Crystal; Space group; Theory; Result
orthorhombic Ti2SiGe; No. 47; PET-OMat-S (machine-learned potential); unit cell volume (4 atoms) 61.86 Å³
Ti10ON; P-1; DFT-r2SCAN; "unit cell volume (Z = 1) 179.4 Å³; volume per atom 14.95 Å³"
orthorhombic Hg2PbSe2Te; No. 71; WC; unit cell volume (12 atoms) 316.7 Å³
SnSi5C6; P-4m2; PET-OMat-S (machine-learned potential); unit cell volume (12 atoms) 136.1 Å³
ZnHg4S5; F222; Stillinger-Weber (force field); "unit cell volume 958.1 Å³; number of formula units Z 4; volume per atom 23.95 Å³"
cubic perovskite PbZrO3; -; PBE0; unit cell volume (Z = 1) 71.40 Å³
hexagonal Co4PtCu; No. 174; DFT-PBEsol; "unit cell volume 68.57 Å³; number of atoms in the cell 6"
rhombohedral YFe2IrB2; No. 166; DFT-r2SCAN; unit cell volume (hexagonal axes, 54 atoms) 657.7 Å³
B32 NaIn; -; DFT-r2SCAN; "unit cell volume 392.6 Å³; number of formula units Z 8"
BaB2SiTe6; P1; DFT-HSE06; unit cell volume (Z = 1) 292.5 Å³
Rh; Fm-3m; DFT (LDA); "unit cell volume (4 atoms) 53.12 Å³; volume per atom 13.28 Å³"
orthorhombic AlGa2N3; No. 44; DFT (LDA); unit cell volume (Z = 2) 130.3 Å³
orthorhombic VMoSi2; No. 47; DFT (LDA); "unit cell volume 52.63 Å³; number of formula units Z 1"
Ta2Ru; C2/m; DFT-HSE06; "unit cell volume 198.1 Å³; number of atoms in the cell 12"
SrCd2Ge2; I4/mmm; PET-OMAD-S (machine-learned potential); "unit cell volume (Z = 2) 232.4 Å³; volume per atom 23.24 Å³"
trigonal Cs3Ag2BiBr8; No. 164; r2SCAN+rVV10; "unit cell volume 535.1 Å³; number of atoms in the cell 14; volume per atom 38.22 Å³"
tetragonal Li2BaTe2; No. 139; r2SCAN+rVV10; unit cell volume (Z = 2) 282.0 Å³
hexagonal Hf3Pd2Al3; No. 189; PET-MAD-S 1.6 (machine-learned potential); unit cell volume (8 atoms) 145.2 Å³
rhombohedral Sn2CGe; No. 160; PET-MAD-S 1.6 (machine-learned potential); unit cell volume (hexagonal axes, Z = 6) 524.4 Å³
trigonal Zr2Sn3S6Se4; No. 156; rev-vdW-DF2; "unit cell volume (Z = 1) 360.7 Å³; volume per atom 24.05 Å³"
orthorhombic LuCr4Si2; No. 58; DFT-PBE; unit cell volume (14 atoms) 197.7 Å³
tetragonal Hg3SeTe2; No. 119; WC; unit cell volume (12 atoms) 403.3 Å³
orthorhombic MoIr5RhGa; No. 47; DFT-HSE06; "unit cell volume 112.3 Å³; number of atoms in the cell 8"
tetragonal TiMn2Rh; No. 129; DFT-r2SCAN; "unit cell volume 117.3 Å³; number of formula units Z 2"
hexagonal ZrNbSiC; No. 186; DFT-r2SCAN; unit cell volume (8 atoms) 119.4 Å³
P-Ti3AlC; -; DFT-PBEsol; unit cell volume (Z = 1) 71.10 Å³
orthorhombic Ga2PAs; No. 31; SCAN; "unit cell volume 171.2 Å³; number of formula units Z 2"
TaNb2SiC4; P3m1; rev-vdW-DF2; "unit cell volume 105.5 Å³; number of atoms in the cell 8"
tetragonal Rb2WOCl5; No. 107; DFT-HSE06; unit cell volume (18 atoms) 509.9 Å³
tetragonal Ta3TiMo2; No. 123; SCAN; unit cell volume (Z = 1) 99.96 Å³
tetragonal HfTiNbN3; No. 107; MACE-MPA-0 (machine-learned potential); "unit cell volume 130.6 Å³; number of formula units Z 2"
trigonal BaSr3Al8; No. 156; DFT-PBEsol; "unit cell volume 282.2 Å³; number of formula units Z 1"